MnSnMoO6 (P42nm) by hybrid DFT (HSE06) → high-frequency dielectric constant 6.28, refractive index 2.51, optical anisotropy Δn 0.080, normal-incidence reflectance below the band gap 0.185, electronic polarizability 15.3 Å³ per formula unit
BaPt₂SnBi (P2₁/m) by r2SCAN+rVV10 → density of states at the Fermi level 0.44 per eV per atom